Calculated properties

Task: estimate the phonons alone in r²SCAN, at 300 K result for ScRhH3 (Cmcm).
Answer: mean free path of electrons at 300 K in r2SCAN 28.3 nm

Q: What does r²SCAN+U give for Cs11LiMn4O16 (I-42m)?
A: The quadrupole coupling size (Mn) is 3.74 MHz and the highest NQR line (Mn) is 1.08 MHz.